Computed values

Calculations on Rh2FeAl (space group P4/mmm, #123) with r2SCAN meta-GGA yield a density ρ of 9.01 g/cm^3, a ΔE vs. competing phases of 22 meV per atom, a cohesive energy of 5.49 eV per atom and a DOS at the Fermi level of 0.38 per eV per atom.
Calculations on orthorhombic perovskite CaVO3 with r²SCAN+U yield a density ρ of 4.29 g/cm^3 and a ΔE vs. competing phases of -3 meV per atom. When CaVO3 (Pnma) is measured, the density is 4.291 g/cm³ (perovskite type, X-ray cell volume).
With r2SCAN meta-GGA, we obtain for GaGeO3 (space group Cc) a density ρ of 5.08 g/cm^3, a ΔE vs. competing phases of 240 meV per atom and a cohesive energy of 4.67 eV per atom.
Calculations on amorphous Si55Mg35Zr10 oxide with r²SCAN+rVV10 (remark: a learned potential made the glass) yield a density ρ of 2.957 g/cm^3, a Young's modulus E of 90.463 GPa, an avg. CN of cations of 4.522, a bond length (mean) of 1.849 angstrom and a formation energy E_f of -3.039 eV per atom.